Computed values

formula; space group; theory; result
Co2PdPt6; No. 12; r²SCAN; "ħω_p 4.19 eV; rms band velocity at the Fermi level 3.31 ×10⁵ m/s; ρλ 10.8 ×10⁻¹⁶ Ω m²; plasma frequency along the direction where it is lowest 4.02 eV; maximum plasma frequency 4.39 eV; ρ × λ (best axis) 9.66 ×10⁻¹⁶ Ω m²"
AuSb2P; No. 25; r²SCAN; "ħω_p 6.81 eV; rms band velocity at the Fermi level 12.1 ×10⁵ m/s; ρλ 13.1 ×10⁻¹⁶ Ω m²; plasma frequency along the direction where it is lowest 6.24 eV; maximum plasma frequency 7.30 eV; ρ × λ (best axis) 11.7 ×10⁻¹⁶ Ω m²"
PdAg4Au2; No. 65; r²SCAN; "ħω_p 6.72 eV; rms band velocity at the Fermi level 11.0 ×10⁵ m/s; ρλ 12.3 ×10⁻¹⁶ Ω m²; plasma frequency along the direction where it is lowest 4.90 eV; maximum plasma frequency 8.14 eV; ρ × λ (best axis) 7.91 ×10⁻¹⁶ Ω m²"
TaIrSi; No. 11; r²SCAN; "ħω_p 1.95 eV; rms band velocity at the Fermi level 2.60 ×10⁵ m/s; ρλ 36.7 ×10⁻¹⁶ Ω m²; plasma frequency along the direction where it is lowest 1.38 eV; maximum plasma frequency 2.69 eV; ρ × λ (best axis) 20.9 ×10⁻¹⁶ Ω m²"
Ni4PdPt4; No. 139; r²SCAN; "ħω_p 5.78 eV; rms band velocity at the Fermi level 3.74 ×10⁵ m/s; ρλ 7.31 ×10⁻¹⁶ Ω m²; plasma frequency along the direction where it is lowest 5.65 eV; maximum plasma frequency 5.84 eV; ρ × λ (best axis) 7.21 ×10⁻¹⁶ Ω m²"
YRh4Bi; No. 216; r²SCAN; "ħω_p 3.68 eV; rms band velocity at the Fermi level 4.38 ×10⁵ m/s; ρλ 16.4 ×10⁻¹⁶ Ω m²"
CrRh4Zn3; No. 123; r²SCAN; "ħω_p 4.01 eV; rms band velocity at the Fermi level 4.70 ×10⁵ m/s; ρλ 15.0 ×10⁻¹⁶ Ω m²; plasma frequency along the direction where it is lowest 3.98 eV; maximum plasma frequency 4.03 eV; ρ × λ (best axis) 14.7 ×10⁻¹⁶ Ω m²"
Sc2Co21B6; Fm-3m; r²SCAN; "ħω_p 2.87 eV; rms band velocity at the Fermi level 1.91 ×10⁵ m/s; ρλ 15.2 ×10⁻¹⁶ Ω m²; transport spin polarization 56 %"